orthorhombic RbAs (space group P212121) was studied in r²SCAN+rVV10, where its constant-volume heat capacity at 50 K equals 27.4 J/(mol K), its constant-volume heat capacity at 100 K equals 40.8 J/(mol K), its constant-volume heat capacity at 200 K equals 47.2 J/(mol K), its constant-volume heat capacity at 298 K equals 48.6 J/(mol K), its constant-volume heat capacity at 600 K equals 49.6 J/(mol K) and its constant-volume heat capacity at 1000 K equals 49.8 J/(mol K). a-Zn-W-Ga-O (cation ratio Zn:W:Ga = 69:17:14) was studied in r²SCAN+rVV10 (remark: a learned potential made the glass), where its vibrational contribution to the entropy at 300 K equals 2.74 k_B per atom and its zero-point energy equals 64.3 meV/atom.